Compound & Space group & Theory & Deformation potential constant for holes [eV] \\
\hline
BiSbTeSe2 & R3m & strained cells' levels (r2SCAN, without spin-orbit coupling) & 4.2 \\
SnGeTe2 & Cc & strained cells' levels (r2SCAN, without spin-orbit coupling) & 3.2 \\